Computed values

Task: estimate the AMSET without the carriers' screening of phonons (r²SCAN's bands fitted to HSE06's, with spin-orbit coupling) result for CuAgAsP3 (P21/c, No. 14) (temperature: 600, bands: hse06, carriers: electrons, doping: 19).
Answer: AMSET-calculated electron mobility μe at 600 K 431 cm2/V·s, second-best-axis μn at 600 K computed with AMSET 474 cm2/V·s, relative contribution of polar optical phonons to electron scattering in the pure crystal at 600 K 88 %, 1/τ_POP (electrons, pure crystal, 600 K) 9.0 per ps, AMSET-calculated mobility at 600 K for an electron concentration of 10¹⁹ cm⁻³ 226 cm2/V·s and AMSET n-type conductivity at 600 K for n = 10¹⁹ cm⁻³ 363 S/cm